DFT results

As₂SeS₂ in P2₁/c (300 K) was studied in r2SCAN+rVV10, where its size of cubic forces relative to harmonic forces in per cent for classical thermal motion equals 17, its percentage contribution of four-phonon processes to the scattering of heat-carrying phonons equals 10 and its coherence contribution to lattice thermal conductivity in percent equals 7.

Re2N in P-31m was studied in r2SCAN, where its shear modulus G equals 173 GPa and its elastic modulus equals 446 GPa.

Within Boltzmann equation in PET-MAD, on a structure that the potential relaxed and DFT didn't, Bi₄Co₄Zr₃Sc₂CaTe₂ in P3m1 (temperature: 300) is found to have an average phonon thermal conductivity at 300 K from Boltzmann transport with an ML potential of 4.82 W m⁻¹ K⁻¹, a maximum directional lattice thermal conductivity κ_lat at T = 300 K (BTE with MLIP force constants) of 5.61 W m⁻¹ K⁻¹, a lowest principal lattice thermal conductivity (LTC) at 300 K from a phonon BTE calculation with a machine learning potential (MLP) of 3.26 W m⁻¹ K⁻¹, a ratio of maximum to minimum directional lattice thermal conductivity at 300 K from the Boltzmann transport equation with a machine learning interatomic potential of 1.72, an isotopically pure mean κL at 300 K (MLIP, BTE) of 4.88 W m⁻¹ K⁻¹ and an avg. phonon linewidth/frequency (300 K, BTE, ML potential) of 0.90 %.

Within r2SCAN, AlZnTi₄O₂ in P-6m2 is found to have an ε2 at 3 eV excluding the intraband (Drude) term of 10 and an ε2 at 5 eV excluding the intraband (Drude) term of 9.1.

YSiS₃ in R-3 was studied in r2SCAN, where its calculated EP at the smallest direct gap equals 0.02 eV.

Au₂Se₃ in Fdd2 was studied in r2SCAN+rVV10, where its formation enthalpy equals 0.13 eV/atom.

Sc2Cu2Sb in P4/mbm was studied in r2SCAN, where its number of electrons in occupied 5p states per Sb atom equals 4.0 and its occupied Sb 5p band center relative to the Fermi level equals -3.58 eV.

VLiO₃ in Cm was studied in PBEsol+U, where its mean clamped-ion dielectric constant equals 2.891 and its isotropically averaged refractive index n(λ → ∞) equals 1.700.

Hf₃CaNa₂O₈ in R3m was studied in HSE06, where its calculated Eg equals 5.75 eV.

Ru₂CoSb in Fm-3m (+3% biaxial strain parallel to (111)) was studied in WC, where its DOS near EF (about ±0.2 eV) equals 1.024 states/eV per atom, its average Fermi velocity equals 2.143 10⁵ m/s, its spin polarization ratio near the Fermi energy equals -36.92 % and its maximum site-projected spin moment equals 1.836 μB.

Within r2SCAN, amorphous Ni67Ca16P12W5 (remark: a learned potential made the glass) is found to have a gravimetric density of 6.842 g/cm^3 and a formation energy per atom of -0.213 eV/atom.

Hg₃Ac₂O₆ in C2/m was studied in HSE06, where its calculated direct gap Eg^dir equals 3.89 eV, its bandgap calculated with spin–orbit coupling (SOC) equals 3.74 eV and its calculated lowest direct bandgap including spin-orbit interaction equals 3.92 eV.